{"formula": "SrAg2InS4", "sg": "I-42m", "xc": "r2SCAN meta-GGA", "interband ε2 at 3 eV": 3.9, "interband ε2 at 5 eV": 6.9}
{"formula": "orthorhombic Br3PbRb", "sg": "Cmcm", "xc": "r2SCAN+rVV10 shifted to the HSE06 gap", "direct-transition absorption onset at α = 1 × 10⁴ cm⁻¹ [eV]": 3.70, "calculated blueshift of the absorption onset from the bandgap [eV]": 0.15, "direct-transition absorption onset at α = 10 × 10⁴ cm⁻¹ [eV]": 4.02, "coefficient of direct absorption for 589 nm light [per μm]": 0.00, "ideal solar conversion efficiency of a 0.5 micron thick PV cell without phonon-assisted absorption [%]": 0.5}
{"formula": "cubic Cu3Sb4Sc3", "sg": "I-43d", "xc": "r2SCAN meta-GGA", "ratio of bulk to shear moduli (K/G)": 1.83, "longitudinal elastic wave velocity (vl) [km/s]": 4.71, "shear-wave speed cs [km/s]": 2.65, "mean sound velocity vm [km/s]": 2.95, "Debye temperature θD [K]": 323, "minimum phonon thermal conductivity [W/(m K)]": 0.76}
{"formula": "triclinic CuFO3Ta", "sg": "P-1", "case": "evaluated at temperature T = 300 K", "xc": "r2SCAN meta-GGA", "median heat-carrier MFP [nm]": 42, "median speed of heat-carrying phonons [km/s]": 2.7, "median τph (heat carriers) [ps]": 14}
{"formula": "Ag2BiGeTe4", "sg": "I-42m", "xc": "r2SCAN+rVV10", "electric field gradient Vzz at Ge [×10²¹ V/m²]": -2.70, "electric field gradient asymmetry η at the germanium nucleus": 0.00, "magnitude of the Ge quadrupole coupling constant [MHz]": 12.8, "max. NQR freq. (Ge) [MHz]": 2.14, "electric field gradient Vzz at Te [×10²¹ V/m²]": 42.5, "electric field gradient asymmetry η at the tellurium nucleus": 0.36}
{"formula": "Hg2Mg3ZnS6", "sg": "Cm", "xc": "MACE-MPA-0 (machine-learned potential)", "shear modulus (VRH average) [GPa]": 18.81, "Young's modulus E in the Hill approximation [GPa]": 50.72, "highest Γ-point phonon frequency of the simulation cell [cm⁻¹]": 329.7, "mixing energy relative to HgZn2S3 and HgMg2S3 in the R3m structure [meV per atom]": 2.652, "Voigt-Reuss-Hill Poisson ratio ν_VRH": 0.348, "longitudinal sound velocity vl (polycrystalline) [km/s]": 4.370}
{"formula": "orthorhombic LaMgN3Ti", "sg": "Cmcm", "xc": "r2SCAN meta-GGA", "cell volume per atom [Å³ per atom]": 13}
{"formula": "non-crystalline (Ta2O5)0.447(Al2O3)0.307(SiO2)0.246", "xc": "r2SCAN with HSE06's shift", "remark": "a learned potential made the glass", "calculated Tauc bandgap Eg [eV]": 4.93, "refractive index at 633 nm": 1.854}
{"formula": "orthorhombic BaBiClO2", "sg": "Cmcm", "case": "evaluated at temperature T = 600 K", "xc": "r2SCAN meta-GGA", "median velocity of phonons carrying heat along the worst-conducting direction [km/s]": 1.3, "median relaxation time of heat-carrying phonons along the lowest-κ direction [ps]": 10}
{"formula": "orthorhombic As2BaPd", "sg": "Cmcm", "case": "constrained to the BaPdSb2 lattice", "xc": "GGA-PBEsol", "remark": "without LO-TO splitting", "maximum zone-center phonon frequency (no LO-TO splitting) [cm⁻¹]": 158}
{"formula": "C9H14ClNO4", "sg": "P-1", "xc": "r2SCAN+rVV10", "average C Bader charge [e]": 0.01, "average H Bader charge [e]": 0.14, "average O Bader charge [e]": -1.05, "average N Bader charge [e]": -1.17, "average Cl Bader charge [e]": 3.31}
{"formula": "monoclinic Se2Si", "sg": "P21/c", "case": "point defect As_Se, 4e site (0.49, 0.19, 0.73)", "xc": "HSE06 hybrid DFT", "(+/0) charge transition level above the VBM [eV]": 0.70, "(+/0) charge transition level below the CBM [eV]": 2.54, "(0/−) charge transition level above the VBM [eV]": 1.70, "(0/−) charge transition level below the CBM [eV]": 1.54}
{"formula": "tetragonal CuGa5Ti4", "sg": "P4/m", "xc": "r2SCAN meta-GGA", "ΔEf [eV per atom]": -0.5}
{"formula": "monoclinic AgPd8V2", "sg": "C2/m", "xc": "r2SCAN meta-GGA", "resistivity–mean free path product along the worst axis [×10⁻¹⁶ Ω m²]": 17.4, "transport spin polarization [%]": -31}
{"formula": "VMo2S4", "sg": "C2/c", "xc": "r2SCAN meta-GGA", "shortest Mo–S bond length [Å]": 2.35, "shortest V–S bond length [Å]": 2.44}
{"formula": "orthorhombic Co3CuY3", "sg": "Cmcm", "xc": "r2SCAN meta-GGA", "cell volume per atom [Å³ per atom]": 19}
{"formula": "cubic Al4LaSr", "sg": "F-43m", "xc": "r2SCAN meta-GGA", "ΔEf [eV per atom]": -0.4}
{"formula": "orthorhombic AgCLa2", "sg": "Cmcm", "xc": "r2SCAN meta-GGA", "bulk modulus B [GPa]": 60}
{"formula": "tetragonal MgRh4Y5", "sg": "P4/mmm", "xc": "r2SCAN meta-GGA", "cell volume per atom [Å³ per atom]": 22}
{"formula": "TiPtGe(110)/WSe2(0001)", "xc": "r2SCAN+rVV10 with HSE06 band edges", "valence-band offset (TiPtGe minus WSe2) [eV]": 0.509, "conduction-band offset (TiPtGe minus WSe2) [eV]": 0.598}
{"formula": "triclinic In4O12Sn3", "sg": "P1", "case": "point defect Sn_In, 1a site at x = 0.53, y = 0.29, z = 0.18, growth conditions giving the lowest defect formation energy", "xc": "r2SCAN with HSE06 band edges", "remark": "further charges may be stable; Its formation energy is below zero at every Fermi level, so either the crystal takes up this defect in bulk, or a competing phase that would limit it isn't listed", "defect formation energy ΔHD,q (q = +1, EF = EV) [eV]": -3.10, "defect formation energy ΔHD,q (q = 0, EF = EV) [eV]": -0.36}
{"formula": "Gd3NiAlO7", "sg": "P63", "case": "(11-20) surface", "xc": "the study of adsorption in HSE06 (starting from r2SCAN's structures)", "ΔE_C* (HSE06) [eV]": 5.24, "energy of adsorption of H2O from the Heyd–Scuseria–Ernzerhof (HSE06) functional [eV]": -1.29, "HSE06 adsorption energy of C relative to that of H2O [eV]": 6.53}
{"formula": "rhombohedral Cl6GeNa2Sn", "sg": "R3", "xc": "EV93", "remark": "doubtful", "one-third of the trace of the high-frequency dielectric tensor": 3.305, "static refractive index n(0) averaged over directions": 1.818}
{"formula": "AuAsF6", "sg": "C2/c", "xc": "r2SCAN meta-GGA", "Eg (r2SCAN, no SOC) [eV]": 2.16}